DFT results

## CsRbPtCl4Br2 (I-4m2, No. 119)
PBEsol results
cell volume: 533.4 Å³
number of formula units Z: 2

## CsGd(SO4)2 (P-3, No. 147)
r2SCAN results
cell volume: 217.8 Å³
number of atoms in the cell: 12

## Zn3SeS2 (Imm2, No. 44)
r2SCAN results
cell volume: 247.0 Å³
number of atoms in the cell: 12

## ScRh3B2 (P6/mmm, No. 191)
r2SCAN results
cell volume (6 atoms): 75.30 Å³

## K3BiPa2O9 (Cmmm, No. 65)
r2SCAN results
cell volume: 476.4 Å³
number of atoms in the cell: 30

## ordered Hg0.4Cd0.6S (R3m, No. 160)
PET-MAD-S 1.6 (machine-learned potential) results
cell volume (hexagonal axes): 770.4 Å³
number of atoms in the cell: 30

## FeCu3Ni3 (I4mm, No. 107)
HSE06 results
remark: doubtful: it relaxed to a cell whose proportions differ from the given one's by over 8%
cell volume: 168.1 Å³
number of formula units Z: 2

## Y2PtZn (P4/mmm, No. 123)
PBEsol results
cell volume: 84.80 Å³
number of formula units Z: 1

## MgMoF5 (P21/c, No. 14)
r2SCAN+U results
cell volume: 372.1 Å³
number of formula units Z: 4

## NaAlGe (P4/nmm, No. 129)
revTPSS results
cell volume: 126.5 Å³
number of formula units Z: 2

## RbCoO2 (P4/nmm)
r2SCAN+rVV10 results
cell volume (Z = 2): 120.3 Å³

## Pb2SbNbO6 (P4/mmm)
WC results
cell volume: 142.9 Å³
number of atoms in the cell: 10
volume per atom: 14.29 Å³